Calculated properties

crystal & space group & theory & cell volume (Z = 2) [Å³] \\
\hline
Pb2Zr3O8 & C2/m & vdW-DF3-opt1 & 406.9 \\